{"formula": "BiAlO3", "sg": "P4mm", "case": "external pressure of 5 GPa", "xc": "DFT-HSE06", "relative volume variation [%]": -9.092}
{"formula": "Ca3CdBr8", "sg": "R-3m", "xc": "r2SCAN+rVV10 shifted to the HSE06 gap", "photon energy at which the direct absorption coefficient reaches 1 μm⁻¹ [eV]": 4.38, "calculated onset energy in excess of the band gap E_g [eV]": 0.09, "photon energy at which the direct absorption coefficient reaches 10 μm⁻¹ [eV]": 5.66, "absorption coefficient at 589 nm from direct transitions [per μm]": 0.00, "maximum theoretical PV efficiency for a 0.5-micrometer-thick absorber (direct absorption only) [%]": 0.0}
{"formula": "RhPd3Sn2", "sg": "Pmc21", "xc": "DFT-r2SCAN", "Re ε_r at 633 nm wavelength": -5.8, "ε″(633 nm)": 19}
{"formula": "BaAg2ZrS4", "sg": "I222", "xc": "r2SCAN + spin-orbit coupling", "a-axis Seebeck coefficient α_a (undoped, T = 600 K) [μV K⁻¹]": 83, "a-axis Seebeck coefficient α_a (undoped, T = 900 K) [μV K⁻¹]": 171, "thermoelectric power of the undoped crystal parallel to the b axis at 600 K [μV K⁻¹]": 505, "thermoelectric power of the undoped crystal parallel to the b axis at 900 K [μV K⁻¹]": 428, "Seebeck tensor component S_cc at 600 K without doping [μV K⁻¹]": 442, "Seebeck tensor component S_cc at 900 K without doping [μV K⁻¹]": 327}
{"formula": "TaMoMn4", "sg": "F-43m", "xc": "DFT-r2SCAN", "DOS at the Fermi level [per eV per atom]": 1.03}
{"formula": "YHf3F15", "sg": "P-1", "xc": "DFT-r2SCAN", "formation energy [eV atom⁻¹]": -4.2}
{"formula": "Rb2KNpF8", "sg": "I-4m2", "xc": "r2SCAN+U", "average net Bader charge per Rb atom [e]": 0.92, "average net Bader charge per K atom [e]": 0.91, "average net Bader charge per Np atom [e]": 3.08, "average net Bader charge per F atom [e]": -0.73}
{"formula": "Y2RuAuAl4", "sg": "Amm2", "xc": "DFT-r2SCAN", "remark": "metallic, and in good metals electrons carry most of the heat", "Pugh's ductility index (B/G)": 1.89, "longitudinal sound velocity v_L [km/s]": 5.07, "S-wave velocity V_S [km/s]": 2.82, "average sound velocity [km/s]": 3.14, "Debye temperature (Θ_D) [K]": 348, "minimum lattice thermal conductivity [W/mK]": 0.83}
{"formula": "ZrAu7", "sg": "Fm-3m", "xc": "PET-OMat-S (machine-learned potential)", "bulk modulus B_0 [GPa]": 149}
{"formula": "Sc2TiPtN", "sg": "P4/mmm", "xc": "DFT-r2SCAN", "lightness (L*)": 73, "redness (a*)": 0.00, "CIE b*": 4, "C* value in CIELAB color space": 4}
{"formula": "SrLaAuO3", "sg": "Cmcm", "xc": "DFT-r2SCAN", "energy above the convex hull [meV/atom]": 95, "cohesive energy E_c [eV atom⁻¹]": 5.47, "ρ_calc [g/cc]": 6.84, "ΔH_f (incl. SOC) [eV atom⁻¹]": -2.520}
{"formula": "RbHgIrF6", "sg": "P312", "xc": "r2SCAN shifted to the HSE06 gap", "calculated onset energy in excess of the band gap E_g [eV]": 0.09, "photon energy at which the direct absorption coefficient reaches 10 μm⁻¹ [eV]": 2.55, "absorption coefficient at 589 nm from direct transitions [per μm]": 0.00, "maximum theoretical PV efficiency for a 0.5-micrometer-thick absorber (direct absorption only) [%]": 14.0}
{"formula": "Sc6WN8", "sg": "Fm-3m", "xc": "r2SCANh", "calculated E_gap [eV]": 1.3}
{"formula": "Tl2Ti2O5", "sg": "C2/m", "xc": "DFT-HSE06", "calculated minimum vertical gap between the valence and conduction bands [eV]": 3.34, "calculated electronic band gap E_g with SOC included [eV]": 3.19, "calculated min. direct gap (incl. SOC) [eV]": 3.21}
{"formula": "MnNiCuGa", "sg": "F-43m", "xc": "DFT-r2SCAN", "DOS at the Fermi level [per eV per atom]": 0.43}
{"formula": "CrPSe2S2", "sg": "C2/m", "case": "temp. 600 K", "xc": "r2SCAN+rVV10", "lattice thermal conductivity along the a axis within a single 100 nm grain [W/mK]": 3.8, "b-axis κ_ph within one 100 nm crystallite [W/mK]": 2.9, "c-axis lattice thermal conductivity of a single 100 nm grain [W/mK]": 0.53}
{"formula": "IrPd2Zn5", "sg": "I4/mmm", "xc": "DFT-r2SCAN", "unscreened Drude ħω_p [eV]": 5.47, "minimum unscreened ħω_p over polarizations [eV]": 5.19, "position of the lowest plasmon resonance [eV]": 14.33, "plasmonic FOM (−Re ε/Im ε) at 633 nm": 0.67, "percentage of solar radiation absorbed by an opaque slab [%]": 35, "visible transmittance T_vis at a film thickness of 10 nm [%]": 32}
{"formula": "Ti2Ni4CdGa", "sg": "P4/mmm", "xc": "DFT-PBEsol", "bulk modulus B_0 [GPa]": 165}
{"formula": "amorphous O57.14Al28.57Mg14.29", "case": "interstitial hydrogen atom (H_i), mean of the individual site values", "xc": "DFT-HSE06", "remark": "this method failed its lab check; a learned potential made the glass", "transition level ε(+1/0) measured from the VBM [eV]": 5.13, "donor ionization energy (+1/0) [eV]": 0.04, "acceptor ionization energy (0/-1) [eV]": 2.47, "transition level ε(0/-1) measured down from the CBM [eV]": 2.70, "transition level ε(+1/-1) measured from the VBM [eV]": 3.80, "transition level ε(+1/-1) measured down from the CBM [eV]": 1.37}
{"formula": "wurtzite CdTe", "sg": "P63mc", "xc": "r2SCAN+rVV10 and r2SCAN", "conduction-band Fröhlich electron–phonon coupling constant": 0.303, "electron polaron stabilization energy [meV]": 6.3, "electron polaron effective mass [m_0]": 0.099, "Frohlich coupling strength for holes": 0.751, "hole polaron binding energy [meV]": 16, "effective mass of the hole polaron [m_0]": 0.85}
{"formula": "cubic Mo(111)/cubic Li2Te(111) stack", "xc": "r2SCAN+rVV10", "remark": "this method failed a lab check: work of separation", "work per unit area to separate the interface into two free surfaces [J/m^2]": 1.33}
{"formula": "Y2GaGe", "sg": "Cmcm", "xc": "DFT-r2SCAN", "volume per atom [Å³ per atom]": 25}
{"formula": "Ba2GeTe2Se2", "sg": "P21/m", "xc": "DFT-HSE06", "calculated E_gap [eV]": 1.6}
{"formula": "Li2PbGeO4", "sg": "Pmn21", "xc": "DFT-r2SCAN", "energy separation between the two highest valence bands [eV]": 0.00}